DFT results

PBEsol gives YNi2 (Fd-3m) a volume of the unit cell (Z = 8) of 353.0 Å³ and a volume per atom of 14.71 Å³.
LAK predicts that trigonal Si5C (P3m1) has a volume of the unit cell of 102.1 Å³ and a number of atoms in the cell of 6.